Simulation summary

Crystal, Symmetry, Theory, Remark, Result
Mo, Fm-3m, DFT-PBE, -, unit cell volume 64.28 Å³; number of atoms in the cell 4; volume per atom 16.07 Å³
WMoSe4, P-6m2, rev-vdW-DF2, -, unit cell volume 123.6 Å³; number of formula units Z 1
Sn4Te3S, "Pmn2_1, No. 31", DFT-HSE06, -, volume of the unit cell 505.0 Å³; number of formula units Z 2
FeMnSiN3, "P2_1, No. 4", DFT-r2SCAN, -, unit cell volume 130.1 Å³; number of formula units Z 2; volume per atom 10.84 Å³
HgPbTe2, "P4/mmm, No. 123", DFT-r2SCAN, -, unit cell volume 251.9 Å³; number of atoms in the cell 8
Na2Mn2AsBi, "P4mm, No. 99", MACE-MPA-0 (machine-learned potential), -, cell volume V (6 atoms) 139.8 Å³; volume per atom 23.31 Å³
NiLiH3, "R-3m, No. 166", DFT-PBEsol, -, volume of the conventional unit cell (hexagonal axes) 99.09 Å³; number of atoms in the cell 15
AlAu2, "P6_3/mmc, No. 194", DFT-r2SCAN, -, unit cell volume (6 atoms) 99.33 Å³; volume per atom 16.56 Å³
BiAg6AsO8, "R3, No. 146", optB88-vdW, doubtful: it relaxed to a cell whose proportions differ from the given one's by over 8%, volume of the unit cell (hexagonal axes) 725.3 Å³; number of atoms in the cell 48
SnSrP2, "I-42d, No. 122", HSE06+D3, -, cell volume 414.4 Å³; number of formula units Z 4; volume per atom 25.90 Å³
C15 LaNi2, Fd-3m, DFT-PBE, -, unit-cell volume (Z = 8) 401.2 Å³; volume per atom 16.72 Å³
CaRe2O8, P-3m1, LDA+U, doubtful: it relaxed to a cell whose proportions differ from the given one's by over 8%, unit cell volume (11 atoms) 155.8 Å³
FeNa2TeO6, "C2/c, No. 15", DFT-r2SCAN, -, cell volume 484.0 Å³; number of formula units Z 4
MgHgS2, P-4m2, DFT-PBEsol, -, unit cell volume 95.31 Å³; number of atoms in the cell 4
SnSiGe2, "R3m, No. 160", PET-OMat-S (machine-learned potential), -, cell volume V (hexagonal axes) 309.8 Å³; number of atoms in the cell 12
Al3Ag3Y3SrBa2, "Imm2, No. 44", SevenNet-0 (machine-learned potential), -, cell volume (Z = 2) 683.8 Å³
Ga2SiTe5, "I-42d, No. 122", r2SCAN+rVV10, -, cell volume V 2008 Å³; number of formula units Z 8
HgMg4S5, "R-3m, No. 166", DFT-r2SCAN, -, "unit cell volume (hexagonal axes, 30 atoms) 549.8 Å³"
Ag2CuCo, "P4/mmm, No. 123", DFT (LDA), -, unit cell volume 53.35 Å³; number of formula units Z 1; volume per atom 13.34 Å³
Cu2MnSr2N, "Cmmm, No. 65", DFT-r2SCAN, -, cell volume V 238.6 Å³; number of formula units Z 2; volume per atom 19.88 Å³
PtTl2Br4, "P4/mmm, No. 123", DFT-PBEsol, -, conventional cell volume (Z = 1) 230.5 Å³
AlCuIrHf, "F-43m, No. 216", DFT-HSE06, -, cell volume 245.8 Å³; number of atoms in the cell 16
Ni4Fe, "Immm, No. 71", DFT (LDA), -, volume of the conventional unit cell 101.8 Å³; number of formula units Z 2; volume per atom 10.18 Å³
Sn2SSeTe2, "Pm, No. 6", HSE06+D3(BJ), -, unit cell volume 158.9 Å³; number of atoms in the cell 6